Calculations on amorphous Si61Al30Ge9 oxide with r2SCAN with HSE06's shift (remark: a learned potential made the glass) yield a calculated Tauc bandgap Eg of 5.687 eV and a refractive index at 633 nm of 1.535.
Calculations on RbFe2S3 [Cmcm] (at 600 K) with DFT-r2SCAN yield a median MFP of heat-carrying phonons of 4.0 nm, a median vg (heat carriers) of 2.1 km s⁻¹ and a median lifetime of heat-carrying phonons of 1.6 ps.
Calculations on Ca2Ni3SnGe [Pmma] with DFT-r2SCAN yield a Vzz at the Sn nucleus of 17.3 ×10²¹ V/m², an asymmetry parameter of the electric field gradient at Sn of 0.97, a Vzz at the Ge nucleus of 7.26 ×10²¹ V/m², an asymmetry parameter of the electric field gradient at Ge of 0.90, a Ge quadrupolar coupling magnitude of 34.4 MHz and a highest Ge NQR frequency of 5.34 MHz.
With DFT-r2SCAN, we obtain for B19 MoIr [Pmma] (at 300 K) a wavenumber below which vibrational modes carry 50% of the heat current of 123 cm^-1 and a wavenumber below which vibrational modes carry 90% of the heat current of 172 cm^-1.
Calculations on ordered Si0.75Ge0.25O2 [Pmmm] with DFT-PBEsol yield a lowest zone-center optical phonon frequency (negative if imaginary) of 191.8 cm^-1, an orientationally averaged electronic relative permittivity εr,∞ of 3.688 and a polarization-averaged long-wavelength refractive index of 1.921.
Calculations on rocksalt MnTe [Fm-3m] (at 300 K) with r2SCAN+rVV10 yield a wavenumber below which vibrational modes carry 50% of the heat current of 49 cm^-1 and a wavenumber below which vibrational modes carry 90% of the heat current of 98 cm^-1.
With DFT-r2SCAN, we obtain for FePt2 [I4/mmm] an elastic modulus c11 of 393 GPa, an elastic modulus c12 of 128 GPa, an elastic modulus c13 of 186 GPa, an elastic modulus c33 of 322 GPa, an elastic modulus c44 of 97.9 GPa and an elastic modulus c66 of 50.3 GPa.
Calculations on PbSnSeTe [Amm2] (-1% biaxial strain in the (010) plane) with DFT (LDA) yield an average volume per atom of 27.6 Å³/atom.
Calculations on In3Al3P5Sb [P3m1] with DFT-PBEsol (remark: without LO-TO splitting) yield a maximum zone-center phonon frequency (no LO-TO splitting) of 432 cm^-1.
Calculations on MgZnMnO4 [Imma] with r2SCAN+U yield a specific heat at constant volume at 298 K of 0.605 kJ/(kg K).
Calculations on Fe2Ni5Rh5 [C2/m] with DFT-r2SCAN yield a Drude plasma energy ħΩ_p of 4.11 eV, an rms electron group velocity at EF of 3.23 ×10⁵ m/s, a bulk resistivity × electron mean free path of 11.5 ×10⁻¹⁶ Ω m², a lowest free-carrier plasma energy of 3.69 eV, a largest principal value of ωp of 4.31 eV and a figure of merit ρλ along the optimal transport axis of 10.1 ×10⁻¹⁶ Ω m².
With r2SCAN + SOC, we obtain for holes in Ca2NBr [R-3m] (remark: The holes are so heavy that they may hop rather than move in bands, which the calculation assumes) a maximum power factor divided by relaxation time at 300 K of 28 ×10¹⁰ W/(m K² s), a maximum power factor divided by relaxation time at 600 K of 28 ×10¹⁰ W/(m K² s) and a maximum power factor divided by relaxation time at 900 K of 29 ×10¹⁰ W/(m K² s).
Calculations on VSe4 [C2/c] with r2SCAN+rVV10 yield an electron effective mass along the b axis of 0.20 mₑ, a conduction-band effective mass at 12° from [101] of 1.5 mₑ and an electron mass 23° off the c-axis of 2.9 mₑ.
Calculations on SrLaMgRuO6 [Pc] with DFT-r2SCAN yield a Vzz at the Ru nucleus of -0.51 ×10²¹ V/m², an asymmetry parameter of the electric field gradient at Ru of 0.56, a Ru quadrupolar coupling magnitude of 5.65 MHz and a highest Ru NQR frequency of 1.61 MHz.
With DFT-r2SCAN, we obtain for ordered Sc0.8Al0.2N [P3m1] a ΔEf of -2.03 eV per atom.
With DFT-r2SCAN, we obtain for Ta4NiAl [P4/mcc] a ΔEf of -0.23 eV per atom.